First-principles data

CaCoIn (No. 62)
functional: DFT-PBEsol
volume: 20.1 Å³/atom

BaSrNi4 (No. 71)
functional: PET-OMat-S (machine-learned potential)
volume: 21.2 Å³/atom

ScInN2 (No. 65), superlattice with a 1 + 1 repeat
functional: DFT (LDA)
volume: 15.0 Å³/atom

Al4GaN5 (No. 82)
functional: PBEsol+D3
volume: 10.6 Å³/atom